Calculated properties

r2SCAN with HSE06 band edges predicts that Ti on Nb's site in Li8TaNb7O24 (R3) (site 9b at 0.17 0.83 0.11) (remark: further charges may be stable) has a luminescence band width at 300 K for capture of an electron by the defect with charge 0 of 0.71 eV.